## BaCu2GeSe4 [P3121], F on Se's site, site 6c at 0.04 0.53 0.05
r²SCAN+rVV10 with HSE06 band edges results
transition level (+1/−1) above Ev: 0.81 eV
transition level (+1/−1) below Ec: 0.86 eV

## Y3AlO6 [Cmc21], Y vacancy, site 8b at 0.19 0.39 0.04
HSE06 results
transition level (−1/−3) above Ev: 1.96 eV
transition level (−1/−3) below Ec: 4.12 eV

## Al1 N1 O1 Zn1 [Pmc21], Zn-site vacancy
r²SCAN with HSE06 band edges results
double acceptor level (−1/−2) above Ev: 2.40 eV
double acceptor level (−1/−2) below Ec: 1.05 eV

## Ba5 O15 Ta4 [P-3m1], native O interstitial
HSE06 results
remark: further charges may be stable
transition level (+4/+3) above Ev: 0.01 eV
transition level (+4/+3) below Ec: 4.52 eV
triple donor level (+3/+2) above Ev: 0.48 eV
triple donor level (+3/+2) below Ec: 4.05 eV
transition level (+2/0) above Ev: 1.11 eV
transition level (+2/0) below Ec: 3.42 eV

## HfSnSi2O7 [C2], In on Sn's site
r²SCAN with HSE06 band edges results
transition level (+1/−1) above Ev: 2.30 eV
transition level (+1/−1) below Ec: 1.86 eV

## 3C-silicon carbide [F-43m], complex formed by O substituting for C and O substituting for C
HSE06 results
transition level (+4/+2) above Ev: 0.72 eV
transition level (+4/+2) below Ec: 1.51 eV

## GeSiO4 [P3121], Al on Si's site
HSE06 results
remark: further charges may be stable
acceptor level (0/−1) above Ev: 1.45 eV
acceptor level (0/−1) below Ec: 5.05 eV

## yttrium carbonate [I213], native Y interstitial
r²SCAN with HSE06 band edges results
remark: further charges may be stable
transition level (−1/−3) above Ev: 6.61 eV
transition level (−1/−3) below Ec: 1.12 eV

## HZO [Cmmm], native O interstitial
HSE06 results
transition level (0/−2) above Ev: 2.28 eV
transition level (0/−2) below Ec: 3.03 eV

## amorphous Al3NO3, electrons trapped by the film itself, avg. over sites
HSE06 results
remark: this method failed its lab check in oxides; a learned potential made the glass
double acceptor level (−1/−2) above Ev: 4.18 eV
double acceptor level (−1/−2) below Ec: 0.39 eV

## polar orthorhombic zirconia, Cl substituting for O, crystallographic site 4a located at 0.13, 0.43, 0.36
r²SCAN with HSE06 band edges results
remark: further charges may be stable
donor level (+1/0) above Ev: 4.75 eV
donor level (+1/0) below Ec: 0.75 eV

## HfTiO4 [I-4m2], O vacancy, site 4e at 0 0 0.21
r²SCAN with HSE06 band edges results
remark: further charges may be stable; By its imaginary polar vibration the perfect crystal would distort at 0 K, and these numbers are for the undistorted form
double donor level (+2/+1) above Ev: 3.48 eV
double donor level (+2/+1) below Ec: 0.28 eV